{"compound": "Ca2NiPt4Sn3", "space_group": "P-4m2", "method": "r2SCAN", "formation energy [eV per atom]": -0.69}
{"compound": "tetragonal Ca3BN3", "space_group": "No. 123", "system": "at a temperature of 600 K", "method": "r2SCAN", "median speed (heat carriers along the worst direction) [km/s]": 2.8, "median lifetime (heat carriers along the worst direction) [ps]": 2.5}
{"compound": "B-Nb2O5", "system": "interstitial Nb (Nb(i))", "method": "HSE06", "remark": "further charges may be stable", "emission width at 300 K (hole capture at charge +4) [eV]": 0.70}
{"compound": "tetragonal Al3Rh2Nb", "space_group": "No. 123", "method": "r2SCAN", "electrons per atom (filled shells, Nb 4d)": 4.4, "band centre from the Fermi level (filled shells, Nb 4d) [eV]": -2.31, "electrons per atom (filled shells, Rh 4d)": 8.5, "band centre from the Fermi level (filled shells, Rh 4d) [eV]": -3.51, "electrons per atom (filled shells, Al 3p)": 2.1, "band centre from the Fermi level (filled shells, Al 3p) [eV]": -4.29}
{"compound": "K2Cu2HgCl6", "space_group": "C2/m", "method": "HSE06", "calculated band gap [eV]": 1.73}
{"compound": "trigonal W2NbTa3C3", "space_group": "No. 156", "method": "SCAN", "remark": "doubtful: it includes the strain energy of another functional's geometry", "formation energy [eV per atom]": -0.39}
{"compound": "Mn2OF3", "space_group": "Amm2", "method": "r2SCAN+U", "nearest neighbours (Mn–O) [Å]": 1.89, "nearest neighbours (Mn–F) [Å]": 2.04}
{"compound": "Cu3AsSe4", "space_group": "P-43m", "method": "r2SCAN", "interband ε2 (0.5 eV)": 13, "interband ε2 (0.75 eV)": 14, "interband ε2 (1 eV)": 8.9, "interband ε2 (1.25 eV)": 6.8, "interband ε2 (1.5 eV)": 6.8, "interband ε2 (2 eV)": 7.5}